According to r2SCAN, Sr$_3$Zn$_8$Al$_3$ in Immm, no. 71 has an imaginary part of the interband dielectric function at 3 eV of 10 and an imaginary part of the interband dielectric function at 5 eV of 4.1. At the r2SCAN+rVV10 level, Ba(NH$_3$)$_2$Br$_2$ in R$\bar{3}$m, no. 166 shows a ΔE$_f$ of -1.0 eV/atom. At the PBEsol level, Ta$_3$Mo$_2$Fe in P4/mmm, no. 123 shows a density of states within about 0.2 eV of the Fermi energy of 0.676 states/eV per atom, a degree of spin polarisation around E$_F$ of 16.32 %, a VRH shear modulus G of 85.19 GPa, a modulus of elasticity (Hill average) of 228.8 GPa, an elastic modulus C$_{11}$ of 392.8 GPa and an elastic modulus C$_{12}$ of 177.0 GPa. At the r2SCAN+U level, Fr$_2$LiMn$_3$F$_{12}$ in R$\bar{3}$, no. 148 shows an n-type DOS effective mass of 7.3 m_e, an electron effective density of states (Nc) at 300 K of 5e+20 cm⁻³, a spacing of the two lowest conduction bands in the spin channel of the CBM of 0.08 eV, a spin splitting between the conduction band edges of 1.92 eV, an effective mass of a hole (m*$_h$) of 3.1 m_e and a m*$_{DOS}$,h of 2.2 m_e.